Calculated properties

When Pb3CdCs4Br12 (Im-3m, #229) is calculated with r²SCAN, the unit cell volume (40 atoms) is 1594 Å³.
We ran GGA-PBEsol on Sr2PdPtAg2Ge4 (C222) and found that its volume of the unit cell (Z = 2) is 401.7 Å³.
When TiAuAgCs2S4 (C222, #21) is calculated with PET-OMAD-S (machine-learned potential), the unit cell volume is 474.5 Å³ and the number of atoms in the cell is 18.
We ran DFT-LDA on Sn2CGe (P6_3mc, #186) and found that its cell volume V is 166.2 Å³ and its number of formula units Z is 2.
When fergusonite-type TaNdO4 is calculated with r²SCAN, the unit-cell volume (Z = 4) is 319.0 Å³.
We ran optB86b-vdW on Fe2Ca2O5 (Pnma, #62) and found that its unit-cell volume (Z = 4) is 441.4 Å³ and its volume per atom is 12.26 Å³.
We ran GGA-PBEsol on Al2InNiIr2Ti3 (Amm2, #38) and found that its cell volume V (Z = 2) is 271.1 Å³.
We ran PET-MAD-S 1.6 (machine-learned potential) on Ba3SiBr2 (Immm, #71) and found that its volume of the conventional unit cell is 472.6 Å³ and its number of atoms in the cell is 12.
When Ir8La4P7 (P2_1/m, #11) is calculated with r²SCAN, the cell volume V is 676.8 Å³ and the number of formula units Z is 2.
We ran r²SCAN on Al5PAs3Sb (R3m) and found that its unit-cell volume (hexagonal axes) is 708.7 Å³, its number of formula units Z is 3 and its volume per atom is 23.62 Å³.
We ran r²SCAN+rVV10 on GeSi3 (P2/m, #10) and found that its cell volume is 164.8 Å³ and its number of formula units Z is 2.
We ran PET-OMat-S (machine-learned potential) on Mo3Ti3CN5 (P3m1, #156) and found that its unit cell volume (12 atoms) is 119.6 Å³.
When Al4Fe2Mn (R-3m, #166) is calculated with GGA-PBEsol, the cell volume (hexagonal axes, 21 atoms) is 276.7 Å³.
When PdPtSe2 (P-3m1) is calculated with r²SCAN, the unit cell volume is 74.63 Å³ and the number of atoms in the cell is 4.
We ran r²SCAN on SnCsICl2 (P4/mmm, #123) and found that its cell volume V (Z = 1) is 196.4 Å³.
We ran optB86b-vdW on BiTeI (P3m1, #156) and found that its unit cell volume (3 atoms) is 114.3 Å³ and its volume per atom is 38.11 Å³.